Within r2SCAN meta-GGA, Sc4 Se1 Te1 in P21/m is found to have a net spin moment μS from a spin-orbit calculation of 1.64 μB per formula unit. Within r²SCAN+U, Ca1 Mn2 O6 Sn1 in R3 is found to have a net spin moment μS from a spin-orbit calculation of 8.00 μB per formula unit. Hf1 Mg1 Zn1 Zr1 in P4mm was studied in r2SCAN meta-GGA, where its net spin moment μS from a spin-orbit calculation equals 0.16 μB per formula unit. La12 Pt5 Ru2 in C2/m was studied in r2SCAN meta-GGA, where its net spin moment μS from a spin-orbit calculation equals 0.71 μB per formula unit. Ag1 Ir2 La5 in I4/mcm was studied in r2SCAN meta-GGA, where its net spin moment μS from a spin-orbit calculation equals 0.73 μB per formula unit. Within r2SCAN meta-GGA, ScHfCu4 in P4/mmm is found to have a net spin moment μS from a spin-orbit calculation of 0.19 μB per formula unit. Ba1 O10 Pa4 in R-3m was studied in r2SCAN meta-GGA, where its net spin moment μS from a spin-orbit calculation equals 1.18 μB per formula unit. K6HfF12 in R-3 was studied in r2SCAN meta-GGA, where its net spin moment μS from a spin-orbit calculation equals 2.00 μB per formula unit. Within r²SCAN+U, FrNp2O6 in P-1 is found to have a net spin moment μS from a spin-orbit calculation of 1.87 μB per formula unit. Within r2SCAN meta-GGA, Ba5Ga2Bi in I4/mcm is found to have a net spin moment μS from a spin-orbit calculation of 2.42 μB per formula unit. Ir2 Sn1 Y5 in I4/mcm was studied in r2SCAN meta-GGA, where its net spin moment μS from a spin-orbit calculation equals 0.47 μB per formula unit.